DFT results

## palladium platinum antimonide Pd2PtSb4 (C2/m)
r2SCAN results
E_above_hull: 84 meV per atom
cohesive energy Ec: 3.83 eV/atom
density of states at the Fermi level: 0.35 per eV per atom
unrenormalised electronic heat capacity coefficient: 5.81 mJ/(mol K²)
D_calc: 9.58 g cm⁻³
formation enthalpy with spin-orbit coupling: -0.375 eV/atom

## Ta2Nb5Pt intermetallic (I4/mmm)
r2SCAN results
E_above_hull: 34 meV per atom
cohesive energy Ec: 6.94 eV/atom
density of states at the Fermi level: 0.69 per eV per atom
unrenormalised electronic heat capacity coefficient: 13.04 mJ/(mol K²)
D_calc: 12.09 g cm⁻³
formation enthalpy with spin-orbit coupling: -0.226 eV/atom

## Ta4FeSi (P4/mcc)
r2SCAN results
E_above_hull: 43 meV per atom
cohesive energy Ec: 7.17 eV/atom
density of states at the Fermi level: 0.69 per eV per atom
unrenormalised electronic heat capacity coefficient: 9.72 mJ/(mol K²)
D_calc: 13.99 g cm⁻³
formation enthalpy with spin-orbit coupling: -0.321 eV/atom

## alpha-LiAlO2 (R-3m)
r2SCAN results
vibrational entropy at 50 K: 0.4 J/(mol K)
vibrational entropy at 100 K: 4.4 J/(mol K)
vibrational entropy at 200 K: 23.2 J/(mol K)
vibrational entropy at 298 K: 46.0 J/(mol K)
vibrational entropy at 600 K: 102.0 J/(mol K)
vibrational entropy at 1000 K: 149.6 J/(mol K)
measured: LiAlO2 (phase not stated): standard entropy = 53.3 J/(mol K) (298 K)

## Sc6InSi2 (Immm)
r2SCAN results
E_above_hull: 40 meV per atom
cohesive energy Ec: 4.60 eV/atom
density of states at the Fermi level: 0.68 per eV per atom
unrenormalised electronic heat capacity coefficient: 14.49 mJ/(mol K²)
D_calc: 3.81 g cm⁻³

## TaW5Mo4 intermetallic (P4/mmm), biaxially strained by -1.5% in the (001) plane
PBEsol+DMFT results
electronic specific-heat coefficient γ: 12.51 mJ/(mol K²)

## calcium magnesium antimonide CaMg2Sb2 (P-3m1), pressurized to 8 GPa
PET-OMAD-S (machine-learned potential) results
minimum optical phonon frequency ω_min at the Γ point (imaginary modes negative): 94.11 cm^-1
average linear CTE at 300 K: 9.529 10⁻⁶/K
linear thermal expansion coefficient perpendicular to the c axis at 300 K: 4.121 10⁻⁶/K
linear thermal expansion coefficient parallel to the c axis at 300 K: 20.34 10⁻⁶/K
overall Grueneisen parameter (T = 300 K): 1.290
heat capacity at constant pressure (300 K): 116.60 J/(mol K)

## V2Pd6Au (C2/m)
r2SCAN results
E_above_hull: 10 meV per atom
cohesive energy Ec: 4.40 eV/atom
density of states at the Fermi level: 0.68 per eV per atom
unrenormalised electronic heat capacity coefficient: 14.31 mJ/(mol K²)
D_calc: 11.59 g cm⁻³
formation enthalpy with spin-orbit coupling: -0.251 eV/atom

## thulium nickel arsenide Tm2NiAs2 (P63/mmc)
r2SCAN results
E_above_hull: 28 meV per atom
density of states at the Fermi level: 0.21 per eV per atom
unrenormalised electronic heat capacity coefficient: 2.45 mJ/(mol K²)
D_calc: 9.22 g cm⁻³

## CaIr2In5 intermetallic (Immm)
r2SCAN results
E_above_hull: 75 meV per atom
cohesive energy Ec: 3.89 eV/atom
density of states at the Fermi level: 0.41 per eV per atom
unrenormalised electronic heat capacity coefficient: 7.76 mJ/(mol K²)
D_calc: 9.16 g cm⁻³
formation enthalpy with spin-orbit coupling: -0.337 eV/atom

## Y2Cu2Sn intermetallic (P4/mbm)
r2SCAN results
E_above_hull: 55 meV per atom
cohesive energy Ec: 4.35 eV/atom
density of states at the Fermi level: 0.54 per eV per atom
unrenormalised electronic heat capacity coefficient: 6.40 mJ/(mol K²)
D_calc: 6.71 g cm⁻³
formation enthalpy with spin-orbit coupling: -0.493 eV/atom

## SrBi3 intermetallic (Pm-3m)
r²SCAN+rVV10 results
heat capacity at 50 K and constant volume: 75.2 J/(mol K)
heat capacity at 100 K and constant volume: 92.0 J/(mol K)
heat capacity at 200 K and constant volume: 97.6 J/(mol K)
heat capacity at 298 K and constant volume: 98.8 J/(mol K)
heat capacity at 600 K and constant volume: 99.6 J/(mol K)
heat capacity at 1000 K and constant volume: 99.6 J/(mol K)

## non-crystalline arsenic-tellurium (20 at.% As and 80 at.% Te)
r²SCAN+rVV10 results
remark: a learned potential made the glass
vibrational entropy at 300 K: 6.00 k_B per atom
vibrational zero-point energy: 17.9 meV per atom

## CaAuIn3 intermetallic (I4mm)
r2SCAN results
E_above_hull: 28 meV per atom
cohesive energy Ec: 3.04 eV/atom
density of states at the Fermi level: 0.28 per eV per atom
unrenormalised electronic heat capacity coefficient: 3.35 mJ/(mol K²)
D_calc: 7.66 g cm⁻³
formation enthalpy with spin-orbit coupling: -0.510 eV/atom

## magnesium cadmium selenide Mg4CdSe5 (P3m1)
r²SCAN+rVV10 results
vibrational entropy at 50 K: 52 J/(mol K)
vibrational entropy at 100 K: 130 J/(mol K)
vibrational entropy at 200 K: 258 J/(mol K)
vibrational entropy at 298 K: 347 J/(mol K)
vibrational entropy at 600 K: 514 J/(mol K)
vibrational entropy at 1000 K: 640 J/(mol K)

## CaY2Zn2 intermetallic (P4/mbm)
r2SCAN results
E_above_hull: 79 meV per atom
cohesive energy Ec: 2.88 eV/atom
density of states at the Fermi level: 0.84 per eV per atom
unrenormalised electronic heat capacity coefficient: 9.95 mJ/(mol K²)
D_calc: 4.45 g cm⁻³